DFT results

PET-OMat-S+D3(BJ) (machine-learned potential) gives HfZrS4 [P3m1] a conventional cell volume of 131.4 Å³ and a number of formula units Z of 1.

PBEsol gives A15 Cr<sub>3</sub>Ru a conventional cell volume (8 atoms) of 95.52 Å³.

MACE-MPA-0 (machine-learned potential) predicts that L12 TaIr3 [Pm-3m] has a conventional cell volume of 60.46 Å³ and a number of formula units Z of 1.

vdW-DF-cx gives ZrNi4Zn [F-43m] a conventional cell volume of 300.1 Å³ and a number of formula units Z of 4.

r2SCAN predicts that AgAcPH [P4/nmm] has a conventional cell volume of 152.8 Å³ and a number of formula units Z of 2.

r2SCAN gives GeWO<sub>4</sub> [I4<sub>1</sub>/a] a conventional cell volume of 234.2 Å³ and a number of formula units Z of 4.

r2SCAN gives SrMg2Ag2Sn2 [R-3m] a conventional cell volume (hexagonal axes, Z = 3) of 511.9 Å³.

OFR2 predicts that Sr<sub>2</sub>RuAlO<sub>6</sub> [Fm-3m] (remark: not the ground state) has a conventional cell volume of 454.8 Å³ and a number of atoms in the cell of 40.